With DFT-r2SCAN, we obtain for Sn$_4$Au$_4$ZrHf$_2$ in I$\bar{4}$2m an electron effective mass of 0.61 mₑ.
With r2SCAN+rVV10, we obtain for tetragonal SnO$_2$(101) covered by hexagonal Ti(10$\bar{1}$0) a shortest interfacial contact distance of 1.93 angstrom and an interface dipole potential step ΔV of -1.56 eV.
Calculations on LuNO$_5$H$_2$ in P2$_1$ with r2SCAN+rVV10 yield an energy above the convex hull of 0.0 meV/atom, a cohesive energy E$_c$ of 4.80 eV/atom and a crystallographic density D$_x$ of 5.42 g/cm3.
Calculations on CaBi2S4 in Cmcm with r2SCAN+rVV10 yield an avg. Bader charge (Ca) of 1.55 e, an avg. Bader charge (Bi) of 1.40 e and an avg. Bader charge (S) of -1.09 e.
With r2SCAN+U, we obtain for TiMg$_{30}$CuO$_{32}$ in P4/mmm an average Bader volume of Cu of 10.6 Å3, an average Bader volume of Mg of 4.5 Å3, an average Bader volume of Ti of 7.8 Å3 and an average Bader volume of O of 14.0 Å3.
Calculations on two-layer MgCu$_3$Cl$_2$(OH)$_6$ with r2SCAN+rVV10 (remark: this method failed a lab check: normal stiffness) yield an interlayer normal stiffness of 145 GPa/nm.
Calculations on CuAl2-type CuIn$_2$ with MACE-MPA-0 (machine-learned potential) yield a lowest zone-center optical phonon frequency (negative if imaginary) of 60.81 cm^-1.
Calculations on Ca$_2$VO$_7$As in Cm with DFT-r2SCAN (remark: signs depend on the cell's orientation) yield a SHG coefficient d$_{11}$ of 7.50 pm/V, a SHG coefficient d$_{31}$ of -2.40 pm/V, a SHG coefficient d$_{32}$ of 0.48 pm/V, a SHG coefficient d$_{33}$ of -0.32 pm/V, a SHG coefficient d$_{12}$ of -0.09 pm/V and a SHG coefficient d$_{13}$ of 0.04 pm/V.